DFT results

Task: estimate the PET-OMAD-S (machine-learned potential) result for GeSi3 [P-6m2].
Answer: conventional cell volume (8 atoms) 164.7 Å³

Task: estimate the DFT (r2SCAN) result for CaAlSiO4F [C2/c].
Answer: conventional cell volume 344.4 Å³ and number of formula units Z 4